First-principles data

W2MoSnS8 [P-6m2] | PBE+D3(BJ) | unit cell volume 220.8 Å³ | number of atoms in the cell 12
VMo [Fd-3m] | PET-OMAD-S (machine-learned potential) | unit cell volume (16 atoms) 225.6 Å³
AgMo(PO4)F2 [P-1] | r2SCAN+rVV10 | unit cell volume (18 atoms) 252.7 Å³ | volume per atom 14.04 Å³
K2Au2TiTe4 [C222] | r2SCAN+rVV10 | unit cell volume 557.8 Å³ | number of atoms in the cell 18
Mg2Y [I4/mmm] | r²SCAN | unit cell volume (Z = 2) 155.5 Å³ | volume per atom 25.92 Å³
GeBi2Sb2Te7 [P3m1] | rev-vdW-DF2 | unit cell volume 389.8 Å³ | number of formula units Z 1 | volume per atom 32.48 Å³
AcB6 [Pm-3m] | r²SCAN | unit cell volume (Z = 1) 74.27 Å³ | volume per atom 10.61 Å³
SnPb4S2Te3 [I4mm] | r²SCAN | unit cell volume 632.2 Å³ | number of formula units Z 2
ScGa3 [Fm-3m] | r²SCAN | unit cell volume (16 atoms) 291.3 Å³
alumina [R3m] | rigid-ion Morse (force field) | unit cell volume (hexagonal axes, 15 atoms) 131.8 Å³ | volume per atom 8.787 Å³
K3AgNi2F9 [C2/m] | r2SCAN+U | unit cell volume 418.8 Å³ | number of atoms in the cell 30
BeTl2PbTe4 [Fmm2] | PET-OMat-S (machine-learned potential) | unit cell volume 3136 Å³ | number of atoms in the cell 96 | volume per atom 32.67 Å³
LiMg2Pd [Fm-3m] | r²SCAN | unit cell volume (16 atoms) 268.0 Å³
YScSi2O7 [C2] | GGA-PBE | unit cell volume 273.9 Å³ | number of atoms in the cell 22
NiGe4 [P3_121] | GGA-PBEsol | unit cell volume (Z = 3) 245.4 Å³
La4Pt3Sn [Pmm2] | r²SCAN | unit cell volume 216.3 Å³ | number of formula units Z 1